First-principles data

1. MgCdZn2Se4 (I-42m): Boltzmann equation in r²SCAN+rVV10 coherence fraction κ_C/(κ_P + κ_C) at room temperature in vdW-corrected r2SCAN 2.00 %, κ_ph anisotropy ratio (max/min, 300 K, r2SCAN-BTE) 1.11, smallest principal value of the lattice thermal conductivity tensor at room temperature from the Boltzmann transport equation with r²SCAN 6.58 W/m·K, mean fractional phonon linewidth ⟨Γ/ω⟩ at room temperature from vdW-corrected r²SCAN 1.1 %, mean κ_lat at room temperature obtained by solving the phonon Boltzmann equation with r2SCAN force constants 7.07 W/m·K